DFT-PBEsol predicts that SrRh2As2 (P21/c) has an average volume per atom of 19 Å^3/atom.